Computed values

cubic Ag2 Mg1 Sc1 (No. 225) by DFT (PBEsol) → cell volume V 294.8 Å³, number of atoms in the cell 16
rhombohedral Ac1 Li1 Se2 (No. 166) by r2SCAN meta-GGA → cell volume V (hexagonal axes, Z = 3) 338.0 Å³
monoclinic zirconium phosphate sulfate (Zr2(PO4)2(SO4)) (No. 7) by r2SCAN meta-GGA → cell volume V (68 atoms) 1004 Å³
orthorhombic As1 Ir1 O8 Tl2 (No. 65) by MACE-MPA-0 (machine-learned potential) → cell volume V 313.3 Å³, number of formula units Z 2
GdY2Hg3 (P4/mmm) by r2SCAN meta-GGA → cell volume V (Z = 1) 153.7 Å³, volume per atom 25.62 Å³
tetragonal Cd2 Mg1 S4 Zn1 (No. 82) by r2SCAN+rVV10 → cell volume V 365.3 Å³, number of formula units Z 2, volume per atom 22.83 Å³
La2MoSbS2 (P-4m2) by DFT (PBE) → cell volume V 149.3 Å³, number of atoms in the cell 6
monoclinic Mn2 S4 Ti1 (No. 8) by r2SCAN meta-GGA → cell volume V 255.8 Å³, number of formula units Z 2
rhombohedral Cd1 Hg4 Se1 Te4 (No. 160) by PET-OMAD-S (machine-learned potential) → cell volume V (hexagonal axes) 1001 Å³, number of formula units Z 3
tetragonal Ag1 Cu1 Pd2 (No. 123) by r2SCAN meta-GGA → cell volume V (4 atoms) 58.76 Å³, volume per atom 14.69 Å³
Bi5Sb3S12 (Pm) by HSE06+D3 → cell volume V 498.3 Å³, number of atoms in the cell 20, volume per atom 24.91 Å³
hexagonal Ga2 Y1 (No. 191) by DFT (PBEsol) → cell volume V (3 atoms) 60.56 Å³
orthorhombic Au1 Ti2 Zr1 (No. 40) by r2SCAN meta-GGA → cell volume V 289.0 Å³, number of atoms in the cell 16
GeZrO3 (P4mm) by DFT-LDA → cell volume V (Z = 1) 67.09 Å³
cubic Mg1 Rh2 S4 (No. 227) by r2SCAN meta-GGA → cell volume V (Z = 8) 1034 Å³
triclinic copper metavanadate (CuV2O6) (No. 2) by r2SCAN meta-GGA → cell volume V 110.5 Å³, number of formula units Z 1
cubic Ge1 Ti3 (No. 223) by DFT-LDA → cell volume V (Z = 2) 120.1 Å³, volume per atom 15.02 Å³
hexagonal indium nitride by PET-MAD-S 1.6 (machine-learned potential) → cell volume V (Z = 2) 62.19 Å³
rhombohedral Au3 La3 Ni1 (No. 148) by r2SCAN+rVV10 → cell volume V (hexagonal axes) 1011 Å³, number of formula units Z 6
HgAlSe (P-6m2) by MACE-MPA-0 (machine-learned potential) → cell volume V 184.1 Å³, number of atoms in the cell 6
Y2Sn3Te6 (C2/m) by r2SCAN+rVV10 → cell volume V (Z = 2) 742.3 Å³, volume per atom 33.74 Å³
GaBr2I (C2/m) by PET-OMAD-S+D3(BJ) (machine-learned potential) → cell volume V 534.9 Å³, number of formula units Z 4, volume per atom 33.43 Å³
rhombohedral P2 Ra1 Th1 (No. 166) by r2SCAN+rVV10 → cell volume V (hexagonal axes) 371.2 Å³, number of atoms in the cell 12
Ti4MnAg3 (P4/mmm) by r2SCAN meta-GGA → cell volume V (Z = 1) 129.3 Å³